Crystal & Space group & Case & Method & Remark & Result \\
\hline
Tl$_{2}$FeCl$_{3}$F & Immm & - & HSE & - & largest sphere-integrated Fe moment magnitude 3.39 Bohr magnetons \\
In (110) on ScPt (110) & - & - & r²SCAN+rVV10 & - & work of separation (WoS) 1.75 J/m²; shortest film–substrate distance 2.84 Å; Φ(film) − Φ(substrate) 0.455 eV \\
Ti$_{4}$PdHg & P4/mmm & - & GGA-PBEsol & - & frequency of the lowest Γ-point optical mode (negative values denote imaginary frequencies) 80.15 1/cm \\
CsKMoF$_{6}$ & P$\bar{3}$1c & - & r²SCAN+U & - & average volume per atom 22.7 Å³ per atom \\
(010)-oriented Tm$_{2}$Mo$_{3}$Si$_{4}$ surface & P2$_{1}$/c & - & r²SCAN & - & work function 3.42 eV \\
SrV$_{2}$O$_{5}$ & Pmmn & at a temperature of 600 K & r²SCAN+U & - & κ$_{ph}$ 3.8 W/(m·K); lattice thermal conductivity without isotope scattering 3.8 W/(m·K); phonon thermal conductivity for a grain size of 100 nm 3.1 W/(m·K); lattice thermal diffusivity α$_{L}$ 1.3 mm²/s; ρc_v 2.84 MJ/(m³ K); heat-capacity-weighted anharmonic phonon linewidth as a percentage of frequency 3.3 \\
Nb$_{7}$Au & P4/mmm & under 8 GPa pressure & HSE & - & frequency of the lowest Γ-point optical mode (negative values denote imaginary frequencies) 104.7 1/cm \\
AlSiSe$_{3}$ & P$\bar{3}$1m & N substituting for Se (N$_{\mathrm{Se}}$) & r²SCAN+rVV10 with HSE06 band edges & - & E$_{ZPL}$ (electron capture, initial charge 0) 1.73 eV; lattice relaxation energy for electron capture by the 0 charge state 0.32 eV; mean phonon energy of the q → q − 1 electron-capture transition with q = 0 59 meV; S (Huang–Rhys, lower bound) for e⁻ capture at q = 0 5.4; classical CC-diagram barrier to nonradiative electron trapping by a defect of charge 0 1.57 eV; emission peak energy for radiative electron capture in charge state 0 1.41 eV \\
La$_{2}$CuIrO$_{6}$ & P2$_{1}$/m & - & r²SCAN+U & - & E$_{f}$ -2.38 eV/atom \\
Sc$_{5}$Al$_{2}$As & I4/mcm & - & r²SCAN & - & stiffness coefficient c$_{11}$ 148 GPa; stiffness coefficient c$_{12}$ 22.6 GPa; stiffness coefficient c$_{13}$ 56.8 GPa; stiffness coefficient c$_{33}$ 98.2 GPa; stiffness coefficient c$_{44}$ 61.8 GPa; stiffness coefficient c$_{66}$ 46.3 GPa \\
BaCaAs2 & P-6m2 & - & HSE & doubtful: it includes the strain energy of another functional's geometry & E$_{f}$ -1.23 eV/atom \\
Ca2CdPBi & Cmc21 & -2.25% uniaxial strain along [100] & GW (G₀W₀@r²SCAN) & - & calculated direct gap E$_{g}$,dir 0.858 eV \\
VO(H$_{2}$PO$_{4}$)$_{2}$ & P4/ncc & - & r²SCAN+U & - & Néel transition temperature 1.3 K; mean-field transition temperature T$_{MF}$ 1.9 K; Curie–Weiss temperature 0.10 K; bandwidth of the spin-wave dispersion 1.5 meV; maximum spin wave speed c$_{max}$ 0.31 km s⁻¹ \\
CdAl4As4Se & R3m & Mg on Al's site, site 3a at 0 0 0.59 & r²SCAN with HSE06 band edges & further charges may be stable & (0/-1) defect level above the top of the valence band 0.23 eV; (0/-1) defect level below the bottom of the conduction band 2.01 eV \\
wurtzite gallium nitride & P6$_{3}$mc & Ge–Ca defect pair (Ge$_{\mathrm{Ga}}$–Ca$_{\mathrm{Ga}}$) & r²SCAN & - & pair binding energy for (Ca$_{\mathrm{Ga}}$–Ge$_{\mathrm{Ga}}$)$^{+1}$ formed from Ca$_{\mathrm{Ga}}^{0}$ + Ge$_{\mathrm{Ga}}^{+1}$ (isolated defects minus complex) 0.24 eV; pair binding energy for (Ca$_{\mathrm{Ga}}$–Ge$_{\mathrm{Ga}}$)$^{0}$ formed from Ca$_{\mathrm{Ga}}^{-1}$ + Ge$_{\mathrm{Ga}}^{+1}$ (isolated defects minus complex) 0.54 eV \\
Y2MgS4 & Cmc21 & - & r²SCAN & - & CBM effective mass 0.53 m0 \\
C$_{19}$H$_{14}$O$_{4}$ & P$\bar{1}$ & - & r²SCAN+rVV10 shifted to the HSE06 gap & - & threshold energy for direct absorption of 1 per micrometer 3.79 eV; calculated onset energy in excess of the band gap E$_{g}$ 0.08 eV; threshold energy for direct absorption of 10 per micrometer 3.85 eV; coefficient of direct absorption for 589 nm light 0.00 per μm; limiting efficiency of a 0.5-micrometre-thick solar cell based on the direct absorption spectrum 0.3 % \\
Mg$_{2}$ScPd$_{3}$ & P4/mmm & - & vdW-DF-cx & - & average volume per atom 16.3 Å³ per atom \\
Na3VP3O9N & P213 & - & r²SCAN+U & - & electric field gradient (EFG) V$_{zz}$ at nitrogen nuclei -7.75 ×10²¹ V/m²; asymmetry parameter of the electric field gradient at N 0.00; N NQCC (absolute value) 3.83 MHz; highest NQR transition frequency for N 2.87 MHz \\
CsNaNbCl$_{6}$ & P$\bar{3}$1c & - & r²SCAN+rVV10 & - & hole effective mass m$_{h}$* in the (001) plane 6.9 m0; hole effective mass along c 28 m0 \\
scheelite-type europium(II) molybdate & - & - & r²SCAN & - & ratio of bulk to shear moduli (K/G) 2.05; longitudinal sound velocity 4.62 km s⁻¹; transverse elastic wave velocity v$_{t}$ 2.51 km s⁻¹; mean sound speed 2.80 km s⁻¹; Debye temperature (Θ$_{D}$) 347 K; minimum lattice thermal conductivity 0.93 W/(m·K) \\
MgRh4B4 & P42/nmc & - & r²SCAN & - & unscreened Drude plasma energy 3.79 eV; lowest unscreened intraband plasma energy over electric-field directions 3.66 eV; ħω of the lowest plasmon 22.13 eV; total solar absorptance of an opaque surface 46 %; fraction of daylight transmitted by a 10-nm-thick film 21 %; bandwidth of hyperbolic dispersion 0.00 eV \\
IrAsP & P2$_{1}$/c & holes & r²SCAN + spin-orbit coupling & The undoped crystal's own electrons and holes change the coefficient by 10 μV/K or more up to 10¹⁸ per cm³ at 900 K, and the second set's often at heavier doping and lower temperature too. Those values hang on the gap, and on giving electrons and holes the same relaxation time. r2SCAN usually makes a gap too narrow. HSE06 gives these bands a gap of 1.30 eV & Seebeck coefficient S at T = 600 K and doping concentration 1e+18 cm⁻³ 578 μV/K; Seebeck coefficient S at T = 600 K and doping concentration 1e+19 cm⁻³ 382 μV/K; Seebeck coefficient S at T = 600 K and doping concentration 1e+20 cm⁻³ 208 μV/K; Seebeck coefficient S at T = 600 K and doping concentration 1e+21 cm⁻³ 103 μV/K \\
SrCu$_{2}$(TeO$_{3}$)$_{2}$Cl$_{2}$ & P2$_{1}$ & - & r²SCAN shifted to the HSE06 gap & - & zero-frequency electronic refractive index 1.94; electronic dielectric constant 3.77; n(589 nm) 1.99; long-wavelength birefringence 0.028; birefringence at 589 nm 0.035; Abbe number V$_{d}$ 23 \\
CeUPo4 & Imm2 & - & r²SCAN+rVV10 & Two compounds that might be among its lowest competing phases, U11Po20 (structure by analogy, space group P4, with 31 atoms in its primitive cell) and Ce10Po19 (structure by analogy, space group P4_2/n, with 58 atoms in its primitive cell), went uncalculated, so the energy above the hull may be too low & hull distance 16 meV/atom \\
MnZnGa & Cmcm & - & r²SCAN & - & average volume per atom 14.5 Å³ per atom \\
ordered Ca$_{5}$N$_{2}$Se$_{0.5}$S$_{1.5}$ & P1 & - & r²SCAN & - & bulk modulus B$_{0}$ 64 GPa \\
Sr$_{2}$NiZn$_{4}$Ga$_{3}$ & P$\bar{4}$m2 & - & r²SCAN & - & plasma frequency 4.74 eV; root mean square (RMS) electron velocity on the Fermi surface 6.55 ×10⁵ m/s; λ × ρ$_{0}$ 14.8 ×10⁻¹⁶ Ω m²; smallest intraband plasma frequency 3.39 eV; largest principal plasma frequency 5.28 eV; product of resistivity and electron mean free path along the most favourable axis 11.8 ×10⁻¹⁶ Ω m² \\
Pb$_{2}$TmSbO$_{6}$ & R$\bar{3}$ & - & r²SCAN & 4f levels left out & hull distance 24 meV/atom; density ρ 9.45 g/cm3; formation enthalpy with spin-orbit coupling -2.040 eV/atom \\
BaAu2GeS4 & C2221 & - & r²SCAN & - & germanium 4p occupation number per atom 2.2; sulfur 3p occupation number per atom 4.8; S 3p-band center vs. VBM (occupied states) -3.25 eV \\
TiV$_{2}$Sn & P4$_{2}$/mmc & - & r²SCAN & - & logarithmic volume derivative of the magnetic moment 1.86; bulk modulus 113 GPa \\
NbMo6 & R-3m & - & r²SCAN & metallic, and in good metals electrons carry most of the heat & ratio of bulk to shear moduli (K/G) 2.22; longitudinal sound velocity 6.44 km s⁻¹; transverse elastic wave velocity v$_{t}$ 3.42 km s⁻¹; mean sound speed 3.82 km s⁻¹; Debye temperature (Θ$_{D}$) 452 K; minimum lattice thermal conductivity 1.2 W/(m·K) \\